DFT results

DFT (r2SCAN) predicts that ordered Sn₀.₆₂₅Si₀.₃₇₅ (P4̄m2, no. 115) has a volume of 29 Å³ per atom.
DFT (r2SCAN) gives platinum indium hydride (Pt₆In₂H) (Fm3̄m, no. 225) an absorption of a small sphere in water (400 to 700 nm) of 12 μm²/μm³ and an absorption of a small sphere in water (700 to 1350 nm) of 2.2 μm²/μm³.
r2SCAN+U shifted to the HSE06 gap gives rubidium iron protactinium oxide (RbFePaO₄) (Imma, no. 74) a refractive index at long wavelengths of 1.92, an electronic permittivity of 3.70, a refractive index at 589 nm of 1.97, a birefringence at long wavelengths of 0.131, a birefringence at 589 nm of 0.137 and a Abbe number of 27.
DFT (r2SCAN) predicts that IrSn intermetallic (P6/mmm, no. 191) has an electrons per atom (filled shells, Ir 5d) of 8.2, a band centre from the Fermi level (filled shells, Ir 5d) of -2.95 eV, an electrons per atom (filled shells, Sn 5s) of 1.4, a band centre from the Fermi level (filled shells, Sn 5s) of -8.27 eV, an electrons per atom (filled shells, Sn 5p) of 2.5 and a band centre from the Fermi level (filled shells, Sn 5p) of -4.23 eV.
r2SCAN with HSE06 band edges gives Oᵢ in PdSeO₄ (C2/c, no. 15) a unpaired electrons (charge -1) of 1 and a unpaired electrons (charge -2) of 0.00.
DFT (r2SCAN) gives strontium copper tantalum oxide (Sr₂CuTaO₆) (Fm3̄m, no. 225) an electrons per atom (filled shells, Cu 3d) of 8.8, a band centre from the valence band top (filled shells, Cu 3d) of -3.56 eV, an electrons per atom (filled shells, Ta 5d) of 2.4, a band centre from the valence band top (filled shells, Ta 5d) of -3.70 eV, an electrons per atom (filled shells, O 2p) of 5.1 and a band centre from the valence band top (filled shells, O 2p) of -2.21 eV.
DFT (r2SCAN) gives La3Al2Si4 (C2/m) a field gradient Vzz (Al) of -1.38 ×10²¹ V/m², a field gradient's asymmetry (Al) of 0.98, a quadrupole coupling size (Al) of 4.89 MHz and a highest NQR line (Al) of 1.30 MHz.
DFT (r2SCAN) predicts that sodium strontium aluminum hydride (NaSrAlH₆) (F4̄3m, no. 216) has a nearest neighbours (Al–H) of 1.73 Å, a nearest neighbours (Na–H) of 2.62 Å and a nearest neighbours (Sr–H) of 2.62 Å.
DFT (PBEsol) predicts that tetragonal HfSrO₃ (I4/mcm, no. 140) has a formation energy of -3.5 eV per atom. Experiment gives HfSrO3 (Pnma) a formation enthalpy of -426.26 kcal/mol (298 K).
DFT (r2SCAN) predicts that DyCuPb intermetallic (P6₃mc, no. 186) has a states at the Fermi level per eV per atom of its element (Dy 5d) of 0.22, a states at the Fermi level per eV per atom of its element (Cu 3d) of 0.033, a states at the Fermi level per eV per atom of its element (Pb 6s) of 0.003 and a states at the Fermi level per eV per atom of its element (Pb 6p) of 0.072.
DFT (r2SCAN) predicts that Zr2NiGa8 (P4/mmm) has a nearest neighbours (Ni–Ga) of 2.43 Å, a nearest neighbours (Ga–Ga) of 2.60 Å and a nearest neighbours (Zr–Ga) of 2.85 Å.
hybrid DFT (HSE06) predicts that C₃H₅CuIN₃S (P2₁/c, no. 14) has a computed band gap of 3.7 eV.